* tetragonal AlBe<sub>2</sub>LiS<sub>4</sub> (No. 82): time-dependent LDA main peak position of the TDDFT energy-loss function 19.4 eV